DFT results

Compound & Space group & Theory & Remark & Result \\
\hline
zinc-blende SnGe & - & DFT (PBEsol) & - & unit cell volume 228.5 Å³; number of formula units Z 4 \\
Rb2ZrW3O12 & C2 & r2SCAN meta-GGA & - & unit cell volume (Z = 2) 575.3 Å³; volume per atom 15.98 Å³ \\
In$_{2}$O$_{3}$ & Pnma & DFT (PBE) & - & volume of the unit cell 255.0 Å³; number of formula units Z 4 \\
Lu$_{2}$BiSbO$_{8}$ & C2 & DFT (PBEsol) & - & cell volume 294.6 Å³; number of atoms in the cell 24; volume per atom 12.27 Å³ \\
Sr2LuBiO6 & P21/c & r2SCAN meta-GGA & - & cell volume (Z = 2) 290.2 Å³ \\
BaZnBiF & P4/nmm & WC & - & cell volume 194.1 Å³; number of atoms in the cell 8; volume per atom 24.27 Å³ \\
Cu$_{3}$PdO$_{4}$ & P2/m & r2SCAN meta-GGA & - & unit cell volume 89.44 Å³; number of atoms in the cell 8; volume per atom 11.18 Å³ \\
LaEr2In & P4/mmm & DFT (PBEsol) & doubtful: the run may have ended in a false, metastable or unconverged electronic or spin state & unit cell volume 119.4 Å³; number of formula units Z 1 \\
B2 SmRh & - & DFT (PBE) & - & cell volume V 42.90 Å³; number of atoms in the cell 2; volume per atom 21.45 Å³ \\
Ce$_{2}$NiF$_{10}$·8H$_{2}$O & P2$_{1}$/c & r²SCAN+U+rVV10 & - & unit-cell volume (74 atoms) 654.2 Å³ \\
Ba$_{2}$LaNbO$_{6}$ & P2$_{1}$/c & r2SCAN meta-GGA & - & cell volume V (Z = 2) 323.8 Å³; volume per atom 16.19 Å³ \\
La$_{3}$RhAl$_{3}$Sn$_{2}$ & P$\bar{6}$2m & r2SCAN meta-GGA & - & volume of the unit cell 223.2 Å³; number of atoms in the cell 9; volume per atom 24.80 Å³ \\
Ac2FeSnO6 (actinium iron tin oxide) & P2_1/c & r²SCAN+U & - & unit cell volume 278.4 Å³; number of formula units Z 2 \\
InGa$_{2}$N$_{3}$ & Imm2 & r²SCAN+rVV10 & - & conventional cell volume 150.6 Å³; number of atoms in the cell 12; volume per atom 12.55 Å³ \\
BiSbTe3 & P21/m & r2SCAN meta-GGA & - & cell volume (10 atoms) 368.1 Å³ \\
Cs$_{2}$P$_{2}$S$_{5}$O & Imm2 & r2SCAN meta-GGA & - & unit-cell volume (20 atoms) 620.8 Å³ \\
ordered In$_{0.5}$Ga$_{0.5}$Te & P$\bar{6}$m2 & DFT-LDA & - & unit-cell volume (8 atoms) 254.8 Å³ \\
ThIrAl & P$\bar{6}$2m & MACE-MPA-0 (machine-learned potential) & - & volume of the unit cell (Z = 3) 187.0 Å³ \\
Pd3CuAg2O6 & P2/m & PBEsol+U & - & unit cell volume (Z = 1) 152.0 Å³ \\
Ga$_{2}$TaTe$_{5}$ & P$\bar{1}$ & r²SCAN+rVV10 & - & unit cell volume 975.7 Å³; number of formula units Z 4 \\
InGa$_{2}$AlO$_{6}$ & R3 & SevenNet-0 (machine-learned potential) & - & volume of the conventional unit cell (hexagonal axes) 314.8 Å³; number of formula units Z 3 \\
Mg$_{2}$Ge$_{2}$Se$_{3}$Te$_{3}$ & Cm & DFT (PBEsol) & doubtful: it relaxed to a cell whose proportions differ from the given one's by over 8% & volume of the conventional unit cell 517.6 Å³; number of atoms in the cell 20; volume per atom 25.88 Å³ \\
Au$_{2}$Cu$_{2}$In$_{3}$Sn & Pmm2 & DFT (PBE) & - & unit cell volume (Z = 1) 162.4 Å³; volume per atom 20.30 Å³ \\
Mn$_{3}$Te$_{2}$Se$_{4}$ & P3m1 & r²SCAN+rVV10 & - & volume of the conventional unit cell 203.3 Å³; number of formula units Z 1 \\
Li5Cd2 & R-3m & DFT-LDA & - & cell volume V (hexagonal axes, Z = 3) 350.1 Å³ \\
BN & Pmc2$_{1}$ & r2SCAN meta-GGA & - & conventional cell volume (Z = 32) 486.4 Å³ \\
Zr$_{2}$NiSi$_{2}$ & Immm & r2SCAN meta-GGA & - & conventional cell volume 159.4 Å³; number of atoms in the cell 10 \\
Pd2Au3CuSn6 & P-3m1 & r2SCAN meta-GGA & - & volume of the unit cell 253.1 Å³; number of formula units Z 1 \\
Sr$_{4}$Pd & Cmmm & r²SCAN+rVV10 & - & volume of the conventional unit cell (Z = 2) 453.9 Å³ \\
Ca2VO3 & Immm & r²SCAN+D3(BJ) & - & unit cell volume 144.9 Å³; number of formula units Z 2; volume per atom 12.08 Å³ \\
Tl$_{2}$PbMo$_{2}$O$_{8}$ & R$\bar{3}$m & r2SCAN meta-GGA & - & cell volume (hexagonal axes, 39 atoms) 684.3 Å³ \\
PbZnSe$_{2}$ & I$\bar{4}$2d & optPBE-vdW & - & volume of the unit cell (16 atoms) 455.5 Å³ \\